optPBE-vdW predicts that Co2PtNi3 (space group Amm2) (remark: another spin order may be lower) has a total magnetic moment of 5.71 μB per formula unit.